DFT results

compound  symmetry  functional  unscreened free-carrier plasma energy ħω_p [eV]  minimum Drude plasma frequency over polarization directions [eV]  first (lowest) plasmon energy [eV]  Q_LSP (−ε′/ε″) at 633 nm  solar-weighted absorptance of an optically thick sample [%]  luminous transmittance of a 10 nm thick film [%]
La4PtAg3  P4/mmm  r2SCAN  4.45  4.10  10.64  0.03  42  33